Simulation summary

Task: estimate the PBEsol, at the ground state's structure result for La12Sc8Al11BO48 [I-4] (site: La1).
Answer: estimated depth of Ce³⁺'s 5d level below the conduction band 0.34 eV